Computed values

| formula | symmetry | case | functional | result |
|---|---|---|---|---|
| Cs2WS4 | Pnma, #62 | - | r2SCAN and r2SCAN+rVV10 | total (electronic + ionic) dielectric constant 6.3 |
| VPt6Al | P4/mmm | - | r2SCAN with spin–orbit coupling | mL(V) with spins along the c direction 0.048 μB; orbital magnetic moment of vanadium with spins along the a axis 0.037 μB |
| CaIrVO6 | C2/c, #15 | - | DFT-r2SCAN | formation energy from the elements -2.04 eV per atom |
| HfGeS2 | R-3m, #166 | on the lattice of HfSnS2 | HISS | calculated bandgap 0.00 eV |
| CsInPu2Cl8 | P2/m, #10 | - | r2SCAN+rVV10 shifted to the HSE06 gap | long-wavelength refractive index 1.72; high-frequency dielectric constant 2.96; index of refraction n for 589 nm light 1.75; long-wavelength Δn 0.108; 589 nm birefringence 0.119; νd 36 |
| BaMgAg2P2O8 | P-3, #147 | - | DFT-r2SCAN | me* 0.44 m0 |
| Ba2CdO2I2 | C2/m, #12 | - | DFT-HSE06 | calculated bandgap 4.43 eV |
| La3CuZn3 | Imm2 | - | DFT-r2SCAN | ρλ along the worst axis 24.8 ×10⁻¹⁶ Ω m² |
| Sc5PdAg4 | P4/mmm, #123 | - | DFT-r2SCAN | Bader volume averaged over Sc sites 11.9 Å3; Bader volume averaged over Pd sites 26.4 Å3; Bader volume averaged over Ag sites 27.3 Å3 |
| CaNi2O4 | P2/c, #13 | at 300 K | r2SCAN+U | ω at 50% κph accumulation (100 nm grains) 93 cm^-1; ω at 90% κph accumulation (100 nm grains) 258 cm^-1 |
| LiBaSb | P63/mmc, #194 | - | HSE06 with spin–orbit coupling | Seebeck coefficient S of the undoped material at 900 K -16 μV K⁻¹ |
| Gd2SeBr2 | R-3m, #166 | - | r2SCAN+D4 | interlayer sliding barrier 0.91 meV/Å² |
| ScNbO4 | C2/c | - | r2SCAN shifted to the HSE06 gap | long-wavelength refractive index 2.21; high-frequency dielectric constant 4.88; index of refraction n for 589 nm light 2.26; long-wavelength Δn 0.153; 589 nm birefringence 0.167; νd 32 |
| BiInS | C2/m, #12 | at 300 K | r2SCAN+rVV10 | third-order anharmonic force in classically sampled thermal configurations as a percent of the harmonic force 19; four-phonon percentage of the total scattering rate of heat-carrying phonons 11; coherences' conductivity κC as a percentage of total lattice thermal conductivity 1 |
| antifluorite Li2Se | Fm-3m, #225 | - | DFT-HSE06 | calculated bandgap 3.82 eV |
| film of orthorhombic RuB2(110) on orthorhombic SrSnO3(001) | - | - | r2SCAN+rVV10 | closest atomic contact across the interface 1.42 angstrom; interface dipole 0.936 eV |